Formula & Space group & System & Method & Result \\
\hline
Ti2W2Cu3 & P3m1 & - & EAM (force field) & modulus of rigidity (Hill average) 61.88 GPa; Young's modulus E in the Hill approximation 164.7 GPa; elastic constant C$_{11}$ 298.1 GPa; elastic constant C$_{12}$ 134.7 GPa; elastic constant C$_{13}$ 82.47 GPa; elastic constant C$_{33}$ 274.2 GPa \\
Y2BiN2 & I4/mmm & - & DFT (PBEsol) & softest optical mode frequency at q = 0 (negative if unstable) 43.53 cm⁻¹ \\
HfW$_2$MoSi$_8$ & No. 69 & - & DFT (PBEsol) & density of states N(E) averaged over approximately E$_F$ ± 0.4 eV 0.291 states/eV per atom \\
LaYBi$_2$ & No. 166 & (11$\bar{2}$0) facet, 4.5 Å thick layer & DFT (r2SCAN) & surface energy per unit area 0.81 J m⁻² \\
Ba$_2$Ag$_2$VF$_{12}$ & No. 2 & - & r²SCAN+U & mean atomic volume 14.9 A^3/atom \\
Ca$_3$Cu$_2$O$_4$Br$_2$ & No. 139 & - & r²SCAN+rVV10 & mean atomic volume 15.7 A^3/atom \\
AlPoI & No. 14 & - & r²SCAN+rVV10 & per-atom electron population of the occupied Al(3p) states 1.8; per-atom electron population of the occupied Po(6p) states 4.2; barycentre of the filled part of the Po 6p band referenced to the valence band edge E$_v$ -1.89 eV; per-atom electron population of the occupied I(5p) states 5.3; barycentre of the filled part of the I 5p band referenced to the valence band edge E$_v$ -1.76 eV \\
Cs$_4$ZrTe$_4$ & No. 137 & - & r²SCAN+rVV10 & V$_{zz}$ at the Cs nucleus 2.96 ×10²¹ V/m²; EFG asymmetry parameter η at the Cs site 0.98; Cs quadrupolar coupling magnitude 0.246 MHz; max. NQR freq. (Cs) 0.047 MHz; V$_{zz}$ at the Zr nucleus 1.77 ×10²¹ V/m²; EFG asymmetry parameter η at the Zr site 0.00 \\
La$_3$RhAg & No. 2 & - & DFT (r2SCAN) & mean Bader atomic volume of lanthanum 27.7 Å³; mean Bader atomic volume of rhodium 28.9 Å³; mean Bader atomic volume of silver 34.4 Å³ \\
Sr$_5$Si$_6$ & No. 65 & - & DFT (r2SCAN) & shear modulus G 35.6 GPa; tensile modulus 86.3 GPa; Poisson's ratio ν 0.21; density 3.48 g/cm^3; bulk modulus B 50.0 GPa; universal anisotropic index 0.15 \\
HfZrTiTeSe$_5$ & No. 1 & at the lattice parameters of HfZrTiTeS$_5$ & BEEF-vdW & calculated band-gap energy 0.00 eV \\
Ra$_2$Ge & No. 225 & - & G0W0 from r²SCAN & G0W0 electron lifetime at 2 eV 6.2 fs; single-shot GW inelastic MFP of excited electrons at 2 eV 2.3 nm; single-shot GW inelastic MFP of excited electrons at 5 eV 0.9 nm; G0W0 hole lifetime at 2 eV 1.8 fs; inelastic scattering length of holes at 2 eV in the G0W0 approximation 0.5 nm \\